ordered TaW0.75Mo0.25 (Pmmm)
functional: DFT-r2SCAN
colour CIELAB (L*): 75
colour CIELAB (a*): 4
colour CIELAB (b*): 0.00
colour CIELAB (C*): 4

NaCl-type protactinium carbide
functional: DFT-r2SCAN
colour CIELAB (L*): 67
colour CIELAB (a*): 1
colour CIELAB (b*): 0.00
colour CIELAB (C*): 1

YIrGa6 (P4/mmm)
functional: DFT-r2SCAN
colour CIELAB (L*): 81
colour CIELAB (a*): -1
colour CIELAB (b*): 3
colour CIELAB (C*): 4

YScNi2 (Amm2)
functional: DFT-r2SCAN
colour CIELAB (L*): 79
colour CIELAB (a*): 1
colour CIELAB (b*): 2
colour CIELAB (C*): 3

Sc4RuAl (C2/c)
functional: DFT-r2SCAN
colour CIELAB (L*): 74
colour CIELAB (a*): 3
colour CIELAB (b*): 3
colour CIELAB (C*): 4

La2MgAg3In4 (P-4m2)
functional: DFT-r2SCAN
colour CIELAB (L*): 76
colour CIELAB (a*): 3
colour CIELAB (b*): 3
colour CIELAB (C*): 4

Nb2WSe6 (C2/m)
functional: r2SCAN+rVV10
colour CIELAB (L*): 70
colour CIELAB (a*): -3
colour CIELAB (b*): 7
colour CIELAB (C*): 7

SrYPt2 (P4/mmm)
functional: DFT-r2SCAN
colour CIELAB (L*): 78
colour CIELAB (a*): -2
colour CIELAB (b*): 5
colour CIELAB (C*): 5

Ca3Au8Si3 (C2/m)
functional: DFT-r2SCAN
colour CIELAB (L*): 81
colour CIELAB (a*): -1
colour CIELAB (b*): 5
colour CIELAB (C*): 5

LiLu2Ir (Fm-3m)
functional: DFT-r2SCAN
colour CIELAB (L*): 67
colour CIELAB (a*): 0.00
colour CIELAB (b*): 0.00
colour CIELAB (C*): 0.00

PdAl5 (I4/mcm)
functional: DFT-r2SCAN
colour CIELAB (L*): 85
colour CIELAB (a*): -1
colour CIELAB (b*): -2
colour CIELAB (C*): 2

Ir9In5B4 (P-62m)
functional: DFT-r2SCAN
colour CIELAB (L*): 77
colour CIELAB (a*): 2
colour CIELAB (b*): 5
colour CIELAB (C*): 5